Simulation summary

Calculations on ScRuSb2 in #129 with DFT (r2SCAN) yield a resistivity–mean free path product along the worst axis of 31.7 ×10⁻¹⁶ Ω m².
With DFT (r2SCAN), we obtain for HfTaB4 in #191 a resistivity–mean free path product along the worst axis of 9.86 ×10⁻¹⁶ Ω m².
Calculations on IrPtGa2 in #123 with DFT (r2SCAN) yield a resistivity–mean free path product along the worst axis of 15.6 ×10⁻¹⁶ Ω m².
With DFT (r2SCAN), we obtain for Ca2Ga3Ge in #25 a resistivity–mean free path product along the worst axis of 31.3 ×10⁻¹⁶ Ω m².
With DFT (r2SCAN), we obtain for HfCuAu4 in #12 a resistivity–mean free path product along the worst axis of 17.2 ×10⁻¹⁶ Ω m².
Calculations on LuRhAl in #62 with DFT (r2SCAN) yield a resistivity–mean free path product along the worst axis of 49.5 ×10⁻¹⁶ Ω m².
With DFT (r2SCAN), we obtain for Ca2Ni3RhAs4 in #115 a resistivity–mean free path product along the worst axis of 32.6 ×10⁻¹⁶ Ω m².
With DFT (r2SCAN), we obtain for CuInS2 in #156 a resistivity–mean free path product along the worst axis of 335 ×10⁻¹⁶ Ω m².
Calculations on Sr2Zn5Sn3 in #99 with DFT (r2SCAN) yield a resistivity–mean free path product along the worst axis of 61.6 ×10⁻¹⁶ Ω m².
With r2SCAN+rVV10, we obtain for Y4SiSbSe2 in #10 a resistivity–mean free path product along the worst axis of 28.2 ×10⁻¹⁶ Ω m².
Calculations on Sc2PtGa2 in #127 with DFT (r2SCAN) yield a resistivity–mean free path product along the worst axis of 32.2 ×10⁻¹⁶ Ω m².
Calculations on YNiGa2Al2 in #63 with DFT (r2SCAN) yield a resistivity–mean free path product along the worst axis of 30.9 ×10⁻¹⁶ Ω m².
Calculations on KMnTc2O8 in #164 with DFT (r2SCAN) yield a resistivity–mean free path product along the worst axis of 312 ×10⁻¹⁶ Ω m² and a degree of spin polarization of the current of -100 %.
With r2SCAN+rVV10, we obtain for Sr2Pd2Sb in #15 a resistivity–mean free path product along the worst axis of 55.4 ×10⁻¹⁶ Ω m².
With DFT (r2SCAN), we obtain for YCo2SiC in #63 a resistivity–mean free path product along the worst axis of 27.7 ×10⁻¹⁶ Ω m².
With DFT (r2SCAN), we obtain for YPd6As4 in #187 a resistivity–mean free path product along the worst axis of 33.1 ×10⁻¹⁶ Ω m².